{"compound": "TaNb7Pt4", "space_group": "I4mm", "method": "r2SCAN", "unit cell volume [Å³]": 413.2, "number of atoms in the cell": 24}
{"compound": "YNi4In intermetallic", "space_group": "F-43m", "method": "r2SCAN", "unit cell volume [Å³]": 341.3, "number of formula units Z": 4}
{"compound": "BaNiF6 (barium nickel fluoride)", "space_group": "R-3", "method": "r2SCAN", "cell volume (hexagonal axes, Z = 3) [Å³]": 316.8, "volume per atom [Å³]": 13.20}
{"compound": "CuTe (copper telluride)", "space_group": "F-43m", "method": "r2SCAN", "unit cell volume [Å³]": 199.2, "number of atoms in the cell": 8, "volume per atom [Å³]": 24.90}